{"compound": "Mn6NiBi2", "space_group": "P-62m", "method": "PET-OMat-S (machine-learned potential)", "remark": "not the ground state", "lowest optical phonon frequency at Γ (imaginary shown as negative) [cm-1]": 46.64}
{"compound": "PdRb2OSe", "space_group": "Imm2, no. 44", "method": "PET-OMat-S (machine-learned potential)", "lowest optical phonon frequency at Γ (imaginary shown as negative) [cm-1]": 44.49}